| Compound | Symmetry | Case | Functional | Result |
|---|---|---|---|---|
| Co₂MnSi₀.₅Sn₀.₅ | Fm3̄m, no. 225 | disordered solid solution | r2SCAN | mean nearest neighbour distances (Co–Si) 2.44 Å; mean nearest neighbour distances (Co–Sn) 2.56 Å |
| Ir₀.₂₆₇Si₀.₇₃₃C | F4̄3m, no. 216 | disordered solid solution | r2SCAN | mean nearest neighbour distances (Si–C) 1.89 Å; mean nearest neighbour distances (Ir–C) 2.01 Å |